Computed values

NaInSTe (Cc) by BEEF-vdW → calculated smallest direct gap 1.408 eV